DFT results

We ran DFT-r2SCAN on NbSnZr (space group I4/mmm) and found that its interband ε2 (0.5 eV) is 46, its interband ε2 (0.75 eV) is 42, its interband ε2 (1 eV) is 30, its interband ε2 (1.25 eV) is 26, its interband ε2 (1.5 eV) is 26 and its interband ε2 (2 eV) is 22. When AsCaMgPSr (space group Cmc2₁) (at 1.5 GPa) is calculated with DFT-r2SCAN, the volume is 25.2 Å³/atom. When a neutral Hg-site vacancy (VHg) in CdHg₄Te₅ (space group P3m1) (site 1b at 1/3 2/3 0.7, Hg-rich) is calculated with r²SCAN+rVV10, the defect formation energy is 1.34 eV. Experimentally, O3Y2 (Ia-3) has a static permittivity of 15 (gate dielectric). When A-type O₃Y₂ (+5.4% shear strain between [0001] and [11-20]) is calculated with r²SCAN+D3(BJ), the static permittivity is 18.2.